Formula	Symmetry	Method	Result	lab value
NiRuAs4	P2/m	r2SCAN	μ_0M_s 0.045 T; spin polarization P at the Fermi energy 42 %	-
BaScCo4P4	P4/mmm	r2SCAN	μ_0M_s 0.20 T; spin polarization P at the Fermi energy 0.0 %	-
KMgUBr6	P-31c	r²SCAN+U	μ_0M_s 0.11 T	-
EuBrCl	Pnma	r²SCAN+rVV10	μ_0M_s 1.04 T	-
CoNi4Pt	Imma	r2SCAN	μ_0M_s 0.88 T; spin polarization P at the Fermi energy -75 %	-
Ba7Pd2Ag2	Imm2	r2SCAN	μ_0M_s 0.020 T; spin polarization P at the Fermi energy -1 %	-
Sr2CaSn2	P4/mbm	r2SCAN	μ_0M_s 0.037 T; spin polarization P at the Fermi energy 52 %	-
Tl3PaNp2S6	C2/m	r²SCAN+rVV10	μ_0M_s 0.36 T; spin polarization P at the Fermi energy 100 %	-
Ca2Ni4ZnGa3	P-4m2	r2SCAN	μ_0M_s 0.040 T; spin polarization P at the Fermi energy 2 %	-
Y6MgCu2	Immm	r2SCAN	μ_0M_s 0.031 T; spin polarization P at the Fermi energy -1 %	-
Co2FeO4	Imma	r²SCAN+U	μ_0M_s 0.33 T	Co2FeO4 (spinel, Fd-3m): saturation moment per atom 0.14 μB (0 K)
TiRuRh6	P4/mmm	r2SCAN	μ_0M_s 0.17 T; spin polarization P at the Fermi energy 24 %	-
Nb3VSe6	P6_322	r2SCAN	μ_0M_s 0.12 T; spin polarization P at the Fermi energy 66 %	-
CrPd8Pt2	C2/m	r2SCAN	μ_0M_s 0.11 T; spin polarization P at the Fermi energy 52 %	-
CsCuOsBr6	P312	r²SCAN+rVV10	μ_0M_s 0.077 T	-
Ac2NpO5	C2/c	r²SCAN+U	μ_0M_s 0.25 T	-